Task: estimate the AM05 result for GdPd3 in Pm-3m.
Answer: volume of the unit cell (Z = 1) 67.44 Å³

Q: What does rev-vdW-DF2 give for SnGeS2 in Cc?
A: The volume of the unit cell is 732.3 Å³, the number of atoms in the cell is 32 and the volume per atom is 22.88 Å³.

Q: What does r²SCAN give for Zr4CO in Pnc2?
A: The volume of the unit cell (Z = 2) is 197.4 Å³.

Task: estimate the GGA-PBE result for NaCuAs in P63/mmc, No. 194.
Answer: volume of the unit cell 127.3 Å³ and number of formula units Z 2

Q: What does PET-MAD-S 1.6+D3(BJ) (machine-learned potential) give for Ag2SnCl6 in R-3, No. 148?
A: The volume of the unit cell (hexagonal axes) is 656.0 Å³ and the number of formula units Z is 3.

Q: What does PBE0 give for EuF2 in Fm-3m?
A: The volume of the unit cell is 200.8 Å³, the number of atoms in the cell is 12 and the volume per atom is 16.73 Å³.

Task: estimate the GGA-PBEsol result for TiCo4Al3 in I4/mmm, No. 139.
Answer: volume of the unit cell 185.3 Å³ and number of atoms in the cell 16

Q: What does GGA-PBE give for zinc-blende CdTe in F-43m?
A: The volume of the unit cell (8 atoms) is 287.2 Å³.

Task: estimate the LDA result for Ir2B3 in P63/mmc, No. 194.
Answer: volume of the unit cell (10 atoms) 98.62 Å³ and volume per atom 9.862 Å³

Q: What does rigid-ion Morse (force field) give for Sr2SnTiO6 in P4/mmm, No. 123?
A: The volume of the unit cell (10 atoms) is 127.8 Å³.

Task: estimate the revPBE result for beta-iron(II) sulphate.
Answer: volume of the unit cell (Z = 4) 309.4 Å³

Q: What does r²SCAN+rVV10+SOC give for BaIr2Ni in R-3m, No. 166?
A: The volume of the unit cell (hexagonal axes) is 272.1 Å³ and the number of formula units Z is 3.

Task: estimate the AM05 result for SrCuSF in P4/nmm, No. 129.
Answer: volume of the unit cell (Z = 2) 132.6 Å³

Q: What does r²SCAN+rVV10 give for MgYFe4 in F-43m, No. 216?
A: The volume of the unit cell is 372.8 Å³, the number of formula units Z is 4 and the volume per atom is 15.53 Å³.

Task: estimate the GGA-PBE result for KLiTaNbO6 in R3, No. 146.
Answer: volume of the unit cell (hexagonal axes) 390.0 Å³ and number of formula units Z 3

Q: What does r²SCAN give for AgMg2GaS4 in Pmn21, No. 31?
A: The volume of the unit cell is 353.8 Å³ and the number of formula units Z is 2.

Task: estimate the HSE result for C3Si2 in Imm2.
Answer: volume of the unit cell 188.4 Å³, number of formula units Z 4 and volume per atom 9.419 Å³

Q: What does PET-OMat-S (machine-learned potential) give for HfTi2C2 in P3m1, No. 156?
A: The volume of the unit cell is 134.3 Å³ and the number of atoms in the cell is 10.

Q: What does HSE give for Al3BAs4 in Pmm2, No. 25?
A: The volume of the unit cell (Z = 1) is 163.1 Å³.

Q: What does r²SCAN give for rutile magnesium difluoride in P42/mnm, No. 136?
A: The volume of the unit cell is 65.10 Å³, the number of atoms in the cell is 6 and the volume per atom is 10.85 Å³.

Task: estimate the PET-OMat-S (machine-learned potential) result for Ba3SrW2O6F8 in P1, No. 1.
Answer: volume of the unit cell 323.1 Å³, number of formula units Z 1 and volume per atom 16.16 Å³

Task: estimate the optB88-vdW result for TiNbRu3Ag in Amm2, No. 38.
Answer: volume of the unit cell (Z = 2) 184.5 Å³

Task: estimate the HSE result for Sc3GaSe3S3 in R3.
Answer: volume of the unit cell (hexagonal axes) 659.3 Å³, number of atoms in the cell 30 and volume per atom 21.98 Å³

Q: What does r²SCAN give for Y4Sn2Sb in I-42d, No. 122?
A: The volume of the unit cell (28 atoms) is 796.3 Å³ and the volume per atom is 28.44 Å³.